{"compound": "monoclinic PdSO3 (palladium sulfite)", "space_group": "P2_1/m", "system": "temperature: 600 K", "method": "r2SCAN+rVV10", "percentage ratio of third-order to harmonic forces under classical thermal sampling": 20}
{"compound": "CaMg2WN4", "space_group": "Pmn21", "system": "at 600 K", "method": "DFT (r2SCAN)", "percentage ratio of third-order to harmonic forces under classical thermal sampling": 21, "percentage share of four-phonon interactions in the scattering of heat-conducting phonons": 7, "percentage contribution of tunneling to thermal conductivity": 5}
{"compound": "orthorhombic BiAlO3", "space_group": "Pcca", "system": "temperature: 600 K", "method": "DFT (r2SCAN)", "percentage ratio of third-order to harmonic forces under classical thermal sampling": 20, "percentage share of four-phonon interactions in the scattering of heat-conducting phonons": 20, "percentage contribution of tunneling to thermal conductivity": 28}
{"compound": "tetragonal PbZr3O8", "space_group": "I-42m", "system": "temperature: 300 K", "method": "DFT (r2SCAN)", "percentage ratio of third-order to harmonic forces under classical thermal sampling": 13, "percentage share of four-phonon interactions in the scattering of heat-conducting phonons": 20, "percentage contribution of tunneling to thermal conductivity": 36}
{"compound": "KCuO", "space_group": "I4/mmm", "system": "at 300 K", "method": "DFT (r2SCAN)", "percentage ratio of third-order to harmonic forces under classical thermal sampling": 24, "percentage share of four-phonon interactions in the scattering of heat-conducting phonons": 10, "percentage contribution of tunneling to thermal conductivity": 6}
{"compound": "tetragonal TiVN2", "space_group": "P4/mmm", "system": "temperature: 600 K", "method": "DFT (r2SCAN)", "percentage ratio of third-order to harmonic forces under classical thermal sampling": 20, "percentage share of four-phonon interactions in the scattering of heat-conducting phonons": 38, "percentage contribution of tunneling to thermal conductivity": 3}
{"compound": "trigonal MnGeTeO6", "space_group": "P-31c", "system": "temperature: 300 K", "method": "r2SCAN+U", "percentage ratio of third-order to harmonic forces under classical thermal sampling": 12, "percentage share of four-phonon interactions in the scattering of heat-conducting phonons": 5, "percentage contribution of tunneling to thermal conductivity": 3}
{"compound": "monoclinic Pd2SnO6", "space_group": "C2/m", "system": "temperature: 300 K", "method": "r2SCAN+rVV10", "percentage ratio of third-order to harmonic forces under classical thermal sampling": 13, "percentage share of four-phonon interactions in the scattering of heat-conducting phonons": 5, "percentage contribution of tunneling to thermal conductivity": 0.00}
{"compound": "CuBe2GaSe4", "space_group": "I-42m", "system": "at 600 K", "method": "DFT (r2SCAN)", "percentage ratio of third-order to harmonic forces under classical thermal sampling": 25, "percentage share of four-phonon interactions in the scattering of heat-conducting phonons": 17, "percentage contribution of tunneling to thermal conductivity": 2}
{"compound": "inverse spinel nickel gallate", "space_group": "P4_122", "system": "temperature: 300 K", "method": "r2SCAN+U", "percentage ratio of third-order to harmonic forces under classical thermal sampling": 15, "percentage share of four-phonon interactions in the scattering of heat-conducting phonons": 3, "percentage contribution of tunneling to thermal conductivity": 2}
{"compound": "monoclinic Mg2P2Se6", "space_group": "C2/m", "system": "temperature: 300 K", "method": "r2SCAN+rVV10", "percentage ratio of third-order to harmonic forces under classical thermal sampling": 16, "percentage share of four-phonon interactions in the scattering of heat-conducting phonons": 9, "percentage contribution of tunneling to thermal conductivity": 3}
{"compound": "trigonal Ga2SeS", "space_group": "P-3m1", "system": "temperature: 300 K", "method": "r2SCAN+rVV10", "percentage ratio of third-order to harmonic forces under classical thermal sampling": 17, "percentage share of four-phonon interactions in the scattering of heat-conducting phonons": 9, "percentage contribution of tunneling to thermal conductivity": 0.00}